Within BEEF-vdW, trigonal Ta3MoW2C3 (space group P3m1) is found to have a volume of the unit cell (9 atoms) of 119.4 Å³.

Ba2(AsO4)F (space group Pbcm) was studied in r²SCAN, where its volume of the unit cell (32 atoms) equals 573.1 Å³.

Within PET-OMAD-S (machine-learned potential), trigonal CaMgTe2 (space group P3m1) is found to have a volume of the unit cell of 152.3 Å³ and a number of atoms in the cell of 4.

Within MACE-MPA-0 (machine-learned potential), tetragonal IrPO4 (space group I41md) is found to have a volume of the unit cell of 234.1 Å³ and a number of atoms in the cell of 24.

Within PBEsol, rhombohedral Sn4S7Se (space group R3m) is found to have a volume of the unit cell (hexagonal axes, 36 atoms) of 847.5 Å³.

hexagonal Ba2MgTe3 (space group P-6) was studied in PET-OMat-S (machine-learned potential), where its volume of the unit cell (6 atoms) equals 314.6 Å³.

Within r²SCAN+rVV10, tetragonal SrSnSb2 (space group I4/mcm) is found to have a volume of the unit cell (Z = 4) of 496.5 Å³.

Within PBEsol, tetragonal LaCoIn6 (space group P4/mmm) is found to have a volume of the unit cell (Z = 1) of 188.4 Å³.

Within HSE06+D3(BJ), triclinic C4N5Te3 (space group P-1) is found to have a volume of the unit cell (Z = 2) of 375.9 Å³.

Within rVV10, monoclinic CuAsF5 (space group C2/c) (remark: not the ground state) is found to have a volume of the unit cell (28 atoms) of 380.5 Å³ and a volume per atom of 13.59 Å³.

Within r²SCAN, rhombohedral Ti2Mo2Au6N3 (space group R-3m) is found to have a volume of the unit cell (hexagonal axes) of 537.0 Å³ and a number of atoms in the cell of 39.

trigonal GaAlN2 (space group P3m1) was studied in r²SCAN, where its volume of the unit cell (4 atoms) equals 43.58 Å³.

tetragonal NaLiPtH4 (space group I-4m2) was studied in r²SCAN, where its volume of the unit cell equals 158.0 Å³, its number of atoms in the cell equals 14 and its volume per atom equals 11.29 Å³.

Zr3W2C4 (space group P-3m1) was studied in r²SCAN, where its volume of the unit cell equals 114.9 Å³, its number of formula units Z equals 1 and its volume per atom equals 12.77 Å³.

monoclinic B6N5P (space group Cm) was studied in PBE, where its volume of the unit cell (24 atoms) equals 165.2 Å³.

Cs2AgSnBr5Cl (space group I4mm) was studied in PET-OMAD-S (machine-learned potential), where its volume of the unit cell (20 atoms) equals 649.4 Å³.